Calculated properties

| crystal | symmetry | method | result |
|---|---|---|---|
| IrGa2Ge | Cmcm | r2SCAN | second-order elastic constant C11 137 GPa; second-order elastic constant C12 123 GPa; second-order elastic constant C13 104 GPa; second-order elastic constant C22 314 GPa; second-order elastic constant C23 82.6 GPa; second-order elastic constant C33 161 GPa |
| CaSeO4·2H2O | C2/c, monoclinic | r2SCAN+rVV10 | second-order elastic constant C11 99.7 GPa; second-order elastic constant C12 27.0 GPa; second-order elastic constant C13 19.1 GPa; second-order elastic constant C22 82.5 GPa; second-order elastic constant C23 48.6 GPa; second-order elastic constant C33 67.5 GPa |
| Mg3Sn7 | C2/m | r2SCAN | second-order elastic constant C44 16.1 GPa; second-order elastic constant C55 6.9 GPa; second-order elastic constant C66 1.7 GPa; second-order elastic constant C15 3.5 GPa; second-order elastic constant C25 1.2 GPa; second-order elastic constant C35 2.5 GPa |
| Sc4AsS3 | Cmmm | r2SCAN | second-order elastic constant C44 44.3 GPa; second-order elastic constant C55 101 GPa; second-order elastic constant C66 44.1 GPa |
| Cu1 In4 Rh1 Sc2 | Amm2, orthorhombic | r2SCAN | second-order elastic constant C44 32.6 GPa; second-order elastic constant C55 55.5 GPa; second-order elastic constant C66 75.1 GPa |
| BaSbSe2F | P-1 | r2SCAN+rVV10 | second-order elastic constant C44 12.2 GPa; second-order elastic constant C55 14.1 GPa; second-order elastic constant C66 15.2 GPa; second-order elastic constant C14 1.4 GPa; second-order elastic constant C15 2.8 GPa; second-order elastic constant C16 0.1 GPa |
| Ga1 Sc1 Y1 | P-62m, hexagonal | r2SCAN | second-order elastic constant C11 124 GPa; second-order elastic constant C12 30.4 GPa; second-order elastic constant C13 54.3 GPa; second-order elastic constant C33 92.4 GPa; second-order elastic constant C44 60.0 GPa |
| Bi4 Cu3 La3 | I-43d, cubic | r2SCAN+rVV10 | second-order elastic constant C11 134 GPa; second-order elastic constant C12 38.8 GPa; second-order elastic constant C44 47.1 GPa |
| Ni4InSb | Cmcm | r2SCAN | second-order elastic constant C44 58.5 GPa; second-order elastic constant C55 84.5 GPa; second-order elastic constant C66 67.5 GPa |
| MgZn2MoN4 | I-42m | r2SCAN | second-order elastic constant C11 215 GPa; second-order elastic constant C12 120 GPa; second-order elastic constant C13 123 GPa; second-order elastic constant C33 191 GPa; second-order elastic constant C44 86.1 GPa; second-order elastic constant C66 89.3 GPa |
| Ag1 O6 Sb1 Te1 | P-31c, trigonal | r2SCAN | second-order elastic constant C11 233 GPa; second-order elastic constant C12 127 GPa; second-order elastic constant C13 40.8 GPa; second-order elastic constant C33 65.4 GPa; second-order elastic constant C44 11.3 GPa; second-order elastic constant C15 2.3 GPa |
| C4 Nb1 Sc1 Ta2 | P2/m, monoclinic | r2SCAN | second-order elastic constant C44 231 GPa; second-order elastic constant C55 230 GPa; second-order elastic constant C66 213 GPa; second-order elastic constant C15 -30.5 GPa; second-order elastic constant C25 28.1 GPa; second-order elastic constant C35 -5.2 GPa |